Computed values

When cubic TiAl7 (Fm-3m) is calculated with hybrid DFT (HSE06), the cell volume is 512.7 Å³ and the number of atoms in the cell is 32.
When r-BN (R3m) is calculated with GFN1-xTB (tight binding), the cell volume (hexagonal axes, Z = 3) is 55.46 Å³ and the volume per atom is 9.244 Å³.
When rhombohedral Y2TeS (R3m) is calculated with DFT (r2SCAN), the cell volume (hexagonal axes, 12 atoms) is 300.1 Å³ and the volume per atom is 25.00 Å³.
We ran r²SCAN+U on Sr3WO6 (I41/a) and found that its cell volume is 2291 Å³ and its number of formula units Z is 16.
We ran DFT (PBEsol) on orthorhombic Pd3Cu (Cmmm) and found that its cell volume is 110.7 Å³, its number of formula units Z is 2 and its volume per atom is 13.84 Å³.
We ran Stillinger-Weber (force field) on 15R-ZnS (R3m) and found that its cell volume (hexagonal axes) is 592.3 Å³ and its number of formula units Z is 15.
When triclinic C22H25Br2NO2S2Si (P-1) is calculated with rVV10, the cell volume (Z = 2) is 1181 Å³.
When tetragonal CuAuInAlTe4 (I-4) is calculated with Hartree-Fock, the cell volume (16 atoms) is 539.5 Å³ and the volume per atom is 33.72 Å³.
We ran MACE-MPA-0 (machine-learned potential) on Li4H4SeSO10 (P1) and found that its cell volume is 231.2 Å³, its number of atoms in the cell is 20 and its volume per atom is 11.56 Å³.
When monoclinic NiNbO4 (C2/m) is calculated with r²SCAN+U, the cell volume is 292.1 Å³ and the number of atoms in the cell is 24.
When SbTe2Se3 (Pm) is calculated with DFT (PBEsol), the cell volume (Z = 1) is 161.3 Å³ and the volume per atom is 26.88 Å³.
We ran r²SCAN+D3(BJ)-ATM on tetragonal LaY4 (I4/m) and found that its cell volume is 335.3 Å³ and its number of formula units Z is 2.
When hP12-WB2 (P63/mmc) is calculated with DFT (PBE), the cell volume is 110.9 Å³ and the number of atoms in the cell is 12.
When monoclinic MoTcCoP4 (Cm) is calculated with DFT (r2SCAN), the cell volume (Z = 2) is 194.0 Å³.
We ran DFT (PBEsol) on monoclinic Sn4S2SeTe (C2/m) and found that its cell volume is 414.6 Å³ and its number of formula units Z is 2.
When eitelite Na2Mg(CO3)2 is calculated with optB88-vdW, the cell volume (hexagonal axes) is 346.2 Å³ and the number of atoms in the cell is 33.